Computed values

| crystal | symmetry | functional | remark | energy of mixing from InTeI and GaTeI in the C2/m structure [meV/atom] |
|---|---|---|---|---|
| InGaTe2I2 | P1 | optB86b-vdW | doubtful: it includes the strain energy of another functional's geometry | 8.833 |